formula	symmetry	method	result
N1 Nb1 O2 Sr1	I4cm	LDA	unit-cell volume (20 atoms) 255.0 Å³
Cs2 F6 Te1	P6_3mc	r²SCAN	unit-cell volume (18 atoms) 384.3 Å³
B1 Ca1 Pd3	P4mm	SevenNet-l3i5 (machine-learned potential)	unit-cell volume 79.56 Å³; number of formula units Z 1
Cd1 Ta2	Fmmm	SG4	unit-cell volume (Z = 4) 220.1 Å³; volume per atom 18.34 Å³
Hf1 N1 Nb1	Pmn2_1	SOGGA	unit-cell volume 83.25 Å³; number of formula units Z 2
L21-TiNi2Al	-	optB88-vdW	unit-cell volume (Z = 4) 203.6 Å³; volume per atom 12.72 Å³
Mo2 Ta5	R-3m	GGA-PBEsol	unit-cell volume (hexagonal axes) 354.4 Å³; number of formula units Z 3; volume per atom 16.88 Å³
Ag1 Br4 Cu2 Tl1	I222	r²SCAN+rVV10	unit-cell volume (16 atoms) 436.3 Å³; volume per atom 27.27 Å³
perovskite ZnGeO3	Pnma	rigid-ion Morse (force field)	unit-cell volume (20 atoms) 185.6 Å³; volume per atom 9.278 Å³
ordered Hf0.5Ti0.5Si	Pmc2_1	GGA-PBE	unit-cell volume (8 atoms) 129.1 Å³
Ag1 Ba1 La1 S3	Cmcm	r²SCAN+SOC	unit-cell volume (24 atoms) 634.1 Å³
C5H6N10O	P-1	r²SCAN+rVV10	unit-cell volume 400.8 Å³; number of atoms in the cell 44
Al3 Cr1 Ge2 La3	P-62m	r²SCAN	unit-cell volume 205.4 Å³; number of formula units Z 1
ordered Hf0.5Zr0.25Ti0.25Si	Pmm2	PET-MAD-S 1.6 (machine-learned potential)	unit-cell volume 136.8 Å³; number of atoms in the cell 8
Al1 F6 Li1 Na2	Pnma	r²SCAN+rVV10	unit-cell volume 452.4 Å³; number of atoms in the cell 40
Be1 Cu3 Mg2	P4_332	r²SCAN	unit-cell volume (24 atoms) 317.5 Å³; volume per atom 13.23 Å³
InAl3P2Sb2	R3m	optB88-vdW	unit-cell volume (hexagonal axes) 649.5 Å³; number of atoms in the cell 24; volume per atom 27.06 Å³
Ga2 Mg1 Sr1 Zn1	I-4m2	PBEsol+D3(BJ)	unit-cell volume 206.1 Å³; number of atoms in the cell 10; volume per atom 20.61 Å³
ordered Zn0.25Hg0.75S0.75Te0.25	Pmn2_1	r²SCAN	unit-cell volume 421.7 Å³; number of atoms in the cell 16
In1 Sc1 Te3	Pnma	r²SCAN	unit-cell volume (Z = 4) 707.8 Å³; volume per atom 35.39 Å³
In1 Ni4 Zn1	C2/m	r²SCAN	unit-cell volume 148.0 Å³; number of atoms in the cell 12
Ge3 Ni2 Ru2 Si1	Pm	r²SCAN	unit-cell volume 110.9 Å³; number of formula units Z 1
LaLuCu2O2Se2	P4mm	r²SCAN+D4	unit-cell volume (Z = 1) 134.0 Å³
Bi1 In2 S6 Sb1	Pmn2_1	MACE-MPA-0 (machine-learned potential)	unit-cell volume (20 atoms) 512.3 Å³; volume per atom 25.61 Å³
Pd8 Pt2 Sn1	C2/m	GGA-PBEsol	unit-cell volume 329.7 Å³; number of formula units Z 2; volume per atom 14.99 Å³
Cd1 Li4 N4 W1	I-42m	r²SCAN+rVV10	unit-cell volume (20 atoms) 218.6 Å³
Mg1 Mn1 S4	P2_1/c	r²SCAN	unit-cell volume 225.6 Å³; number of atoms in the cell 12; volume per atom 18.80 Å³
Hf3 In1 Ir6 Mg2	Immm	r²SCAN	unit-cell volume (Z = 2) 391.8 Å³
Cu4 Ge1 Ni2 O10 Si1	Cm	PET-OMat-S (machine-learned potential)	unit-cell volume 427.3 Å³; number of formula units Z 2
SrHgAsH	P3m1	r²SCAN	unit-cell volume 85.78 Å³; number of formula units Z 1
ScAgOSe	I41md	MACE-MPA-0+D3(BJ) (machine-learned potential)	unit-cell volume (16 atoms) 275.7 Å³; volume per atom 17.23 Å³
MgS	P42/mnm	LDA	unit-cell volume 182.0 Å³; number of atoms in the cell 8